Simulation summary

| compound | space group | method | remark | result |
|---|---|---|---|---|
| BaCdInBi2 | I-4m2 | r²SCAN+rVV10 | - | unit cell volume 333.6 Å³; number of atoms in the cell 10 |
| Cd3Zn3Se2Te4 | P3m1 | Stillinger-Weber (force field) | - | conventional cell volume (12 atoms) 346.8 Å³; volume per atom 28.90 Å³ |
| HfTiMo2 | P4/mmm | HISS+SOC | doubtful: it relaxed to a cell whose proportions differ from the given one's by over 8% | unit-cell volume 70.50 Å³; number of formula units Z 1 |
| Cu2CdGeS4 | Fmm2 | HSE06 | - | conventional cell volume 642.7 Å³; number of atoms in the cell 32; volume per atom 20.09 Å³ |